Simulation summary

GGA-PBEsol predicts that RbAcS2 (P63/mmc) has a unit cell volume (8 atoms) of 255.0 Å³.